Computed values

SevenNet-l3i5 (machine-learned potential) gives delafossite silver aluminum oxide [R-3m, No. 166] (uniaxially strained by +0.75% along [11-20]) an energy relative to the unstrained cell of 0.474 meV/atom and a uniaxial stress, positive in tension of 1.765 GPa. MACE-MPA-0 (machine-learned potential) gives Heusler NbCo2Al [Fm-3m] (+1.6% biaxial strain in the (001) plane, other dimensions held) an energy relative to the unstrained cell of 8.541 meV/atom and a mean in-plane stress, positive in tension of 6.278 GPa. r2SCAN+D3(BJ) predicts that HfZr2S2Se4 [P3m1] (+0.75% biaxial strain in the (0001) plane) has an energy relative to the unstrained cell of 1.288 meV/atom and a mean in-plane stress, positive in tension of 1.106 GPa. BLYP predicts that perovskite potassium tantalum oxide (sheared by +1.8% between the [001] and [110] axes) has an energy relative to the unstrained cell of 1.297 meV/atom and a shear stress of 1.783 GPa. SOGGA11 gives B4 magnesium selenide (biaxial ε∥ = -2.4%, (10-10) plane) an energy relative to the unstrained cell of 5.192 meV/atom and a mean in-plane stress, positive in tension of -1.161 GPa. MACE-MPA-0 (machine-learned potential) gives La2FeRhGe4 [Amm2, No. 38] (biaxial ε∥ = -0.75%, (010) plane) an energy relative to the unstrained cell of 1.210 meV/atom and a mean in-plane stress, positive in tension of -1.279 GPa. r²SCAN predicts that Li12As2BiP [Imm2, No. 44] (uniaxially strained by -1.2% along [010]) has an energy relative to the unstrained cell of 0.947 meV/atom and a uniaxial stress, positive in tension of -1.179 GPa. PBEsol predicts that Ta2O5 [Cmmm] (+3.6% shear strain between [100] and [010]) has an energy relative to the unstrained cell of 0.803 meV/atom and a shear stress of 0.531 GPa. r²SCAN gives Sn7S2Se2Te3 [R-3m, No. 166] (+2.4% biaxial strain parallel to (0001), zero out-of-plane strain) an energy relative to the unstrained cell of 10.90 meV/atom and a mean in-plane stress, positive in tension of 2.476 GPa. PBEsol+D3(BJ) predicts that Rb2Li2CaZnSe4 [C222, No. 21] (sheared by +1.12% between the [010] and [001] axes) has an energy relative to the unstrained cell of 0.106 meV/atom and a shear stress of 0.124 GPa. PET-OMAD-S (machine-learned potential) gives SbAsN6 [R3, No. 146] (uniaxially strained by +1.5% along [11-20]) an energy relative to the unstrained cell of 0.539 meV/atom and a uniaxial stress, positive in tension of 1.095 GPa. PET-OMat-S (machine-learned potential) gives Mo2W2PdPt7 [Pmm2, No. 25] (+1.5% biaxial strain parallel to (001), zero out-of-plane strain) an energy relative to the unstrained cell of 12.88 meV/atom and a mean in-plane stress, positive in tension of 8.621 GPa. PBEsol gives Pb5S3Se2 [R-3m, No. 166] (uniaxially strained by -4.5% along [0001]) an energy relative to the unstrained cell of 8.256 meV/atom and a uniaxial stress, positive in tension of -2.084 GPa. PET-MAD-S 1.6 (machine-learned potential) predicts that MoPt4 [I4/m, No. 87] (biaxial ε∥ = +2.4%, (001) plane) has an energy relative to the unstrained cell of 15.88 meV/atom and a mean in-plane stress, positive in tension of 6.817 GPa. r²SCAN gives CsZnTlF4 [I4mm, No. 107] (uniaxially strained by +3% along [001]) an energy relative to the unstrained cell of 1.638 meV/atom and a uniaxial stress, positive in tension of 0.919 GPa. PBEsol predicts that Pt3Pd2In [Fddd, No. 70] (biaxial ε∥ = -1%, (001) plane) (remark: doubtful) has an energy relative to the unstrained cell of 3.161 meV/atom.